Calculated properties

BaNa4As2 [R-3m, #166] by r²SCAN+SOC -> calculated band gap 1.06 eV
PdCa2Si [Amm2, #38] by DFT (r2SCAN) -> plasma frequency 3.74 eV, rms Fermi velocity 4.99 ×10⁵ m/s, resistivity times mean free path 19.4 ×10⁻¹⁶ Ω m², lowest plasma frequency 1.90 eV, highest plasma frequency 5.77 eV, resistivity times mean free path along best axis 9.11 ×10⁻¹⁶ Ω m²
Tl3O2H [C2/m, #12] by r²SCAN+rVV10 -> energy above hull 62 meV/atom, cohesive energy 3.24 eV/atom, density 8.67 g/cm³, formation energy with spin-orbit coupling -0.665 eV/atom
Mn2Si2O7 [Cmcm, #63] by r²SCAN+U -> energy above hull 92 meV/atom, density 3.47 g/cm³
Al3In3P4Sb2 [P1, #1], neutral missing phosphorus atom (V_P) (site 2 of 4), 24 atoms per supercell, pure elements as reference by AM05 (remark: doubtful: it includes the strain energy of another functional's geometry) -> defect formation energy 2.93 eV
Ni6GeSb [Pmm2, #25] by DFT (r2SCAN) -> nearest neighbours (Ni–Ge) 2.49 Å, nearest neighbours (Ni–Ni) 2.49 Å, nearest neighbours (Ni–Sb) 2.55 Å
ReTi15S32 [Cm, #8] by DFT (r2SCAN) -> bulk modulus 51 GPa
CeKRbBr6 [P-31c, #163] by r²SCAN+rVV10 -> quadrupole coupling size (K) 0.983 MHz, highest NQR line (K) 0.491 MHz, field gradient Vzz (Ce) 0.63 ×10²¹ V/m², field gradient's asymmetry (Ce) 0.00, field gradient Vzz (Br) 8.85 ×10²¹ V/m², field gradient's asymmetry (Br) 0.25
AlCsTe2 (100) surface [I4/mcm, #140], t_film = 13.4 Å by DFT-PBEsol -> surface electron affinity 3.09 eV
Bi3Ca5O [Cmcm, #63] by hybrid DFT (HSE06) -> net moment 0.00 μB/atom
InGaAlN3 [I212121] by DFT (r2SCAN) (remark: doubtful: a label or description may not fit the structure that was computed) -> energy relative to the Pmm2 order with 60% unlike pairs -5.990 meV/atom
kesterite copper zinc germanium sulfide [I-4, #82] by DFT (r2SCAN) -> volume 18.5 Å³/atom
La2Ir12P7 [P-6] by DFT (r2SCAN) -> volume 15.3 Å³/atom
TiMnTe4 [P2/m, #10] by r²SCAN+rVV10 -> states at the Fermi level per eV per atom of its element (Mn 3d) 0.30, states at the Fermi level per eV per atom of its element (Ti 3d) 0.69, states at the Fermi level per eV per atom of its element (Te 5s) 0.006, states at the Fermi level per eV per atom of its element (Te 5p) 0.36
Al5Cu5Ca2 (001) surface [Pmmm, #47], CaAl termination above Cu and, on the other side, Cu termination above 2 Al by DFT (r2SCAN) -> mean surface energy 1.21 J/m², mean tensile surface stress averaged over directions 0.8 N/m
Zn3PbSTe3 [R3m, #160] by HISS -> volume 29.5 Å³/atom
Au2La2Ca3 [C2/m, #12] by DFT (r2SCAN) -> energy of formation -0.51 eV/atom
La3SiN3Se2 [R-3, #148] by DFT (r2SCAN) -> volume 20.9 Å³/atom
AlZn2CuS4 [I-42m, #121], hole-type charge carriers by HSE06 + spin-orbit coupling -> Seebeck coefficient at 300 K (doping 1e+18 per cm³) 556 μV/K, Seebeck coefficient at 300 K (doping 1e+19 per cm³) 363 μV/K, Seebeck coefficient at 300 K (doping 1e+20 per cm³) 200 μV/K, Seebeck coefficient at 300 K (doping 1e+21 per cm³) 95 μV/K
YGeBi [Cmcm, #63] by r²SCAN+rVV10 -> electrons per atom (filled shells, Y 4d) 2.1, band centre from the Fermi level (filled shells, Y 4d) -2.50 eV, electrons per atom (filled shells, Ge 4s) 1.4, band centre from the Fermi level (filled shells, Ge 4s) -8.47 eV, electrons per atom (filled shells, Ge 4p) 2.9, band centre from the Fermi level (filled shells, Ge 4p) -2.79 eV
Hf2Ni3Sn2 [R3m] by DFT (r2SCAN) (remark: metallic, and in good metals electrons carry most of the heat) -> bulk over shear modulus 2.63, longitudinal sound speed 4.54 km/s, transverse sound speed 2.28 km/s, mean sound speed 2.56 km/s, Debye temperature 298 K, minimum lattice thermal conductivity 0.78 W/(m K)
NiAs-type CrSb [P63/mmc] by DFT (r2SCAN) -> electrons per atom (filled shells, Cr 3d) 5.0, band centre from the Fermi level (filled shells, Cr 3d) -2.69 eV, electrons per atom (filled shells, Sb 5s) 1.6, band centre from the Fermi level (filled shells, Sb 5s) -10.10 eV, electrons per atom (filled shells, Sb 5p) 3.7, band centre from the Fermi level (filled shells, Sb 5p) -3.47 eV
GaAg2SrS4 [I-42m, #121] by DFT (r2SCAN) -> resistivity times mean free path along worst axis 51.9 ×10⁻¹⁶ Ω m²
CdMg2O3 [Immm, #71] by OFR2 -> energy of formation -2.16 eV/atom